r2SCAN gives CuAuSn (I4/mmm) a unit cell volume (12 atoms) of 217.1 Å³ and a volume per atom of 18.09 Å³.